Calculated properties

1. rock-salt TaC: r²SCAN unit cell volume (8 atoms) 88.92 Å³